Calculated properties

## cubic RhPtSb [F-43m]
r²SCAN results
volume of the unit cell (Z = 4): 223.7 Å³